DFT results

## tetragonal ScTiPd4Al2 (#123)
r²SCAN+rVV10 results
electronic density of states near the Fermi level (within about 0.2 eV): 0.537 states/eV per atom

## Tl2SrUSe4 (P2/m)
r²SCAN+rVV10 shifted to the HSE06 gap results
calculated E_onset − Eg: 0.83 eV
threshold energy for direct absorption of 10 per micrometer: 2.91 eV
direct optical absorption coefficient α at λ = 589 nm: 0.022 per μm
ideal PCE at 0.5 μm absorber thickness (direct transitions only): 9.2 %

## Rb2MgSnTe4 (I-42m)
r²SCAN+rVV10 results
effective hole mass parallel to the ab plane: 0.77 m0
effective hole mass along the crystallographic c axis: 1.2 m0

## tetragonal Cu5SnSi (#123), -1% uniaxial strain along [110]
r²SCAN results
cell volume per atom: 13.9 Å³ per atom

## tetragonal MgZrCr (#129)
r²SCAN results
remark: The state that began with all its spins parallel has lost its moments, and lies 290 meV per spin above this order in r2SCAN, which is far less than parallel spins do in the model. So its spins don't follow the model, and none of these values can be relied on
Néel transition temperature: 1200 K
MFA critical temperature Tc: 3040 K
Curie–Weiss θ: -2430 K
energy width of the spin-wave spectrum: 819 meV

## CaGa4O7 (Pmn21)
r²SCAN results
bulk-to-shear modulus ratio: 1.31
longitudinal elastic wave velocity (vl): 3.11 km s⁻¹
S-wave velocity VS: 1.91 km s⁻¹
average sound velocity: 2.11 km s⁻¹
Debye characteristic temperature: 260 K
κ_min: 0.66 W/mK

## trigonal Ba3In3Ge2TaO14 (#143), H interstitial (H_{i})
derived from HSE06, and from the study of a defect (r²SCAN, against HSE06's band edges) results
formation energy of H⁺ with the Fermi level at the H donor level: 1.62 eV

## monoclinic CuNb13O33 (#12), vacancy on the Nb sublattice (VNb), site 4i at 0.14 0 0.97
r²SCAN with HSE06 band edges results
remark: By its imaginary polar vibration the perfect crystal would distort at 0 K, and these numbers are for the undistorted form
zero-phonon energy for hole capture at a centre of charge -5: 1.36 eV
classical barrier ΔEb for non-radiative hole capture in the -5 charge state: 0.12 eV